Computed values

Crystal	Space group	Functional	Remark	Electron band mass [mₑ]
ordered ZrTa2.5Nb0.5O6	P1, #1	DFT-r2SCAN	doubtful	2.40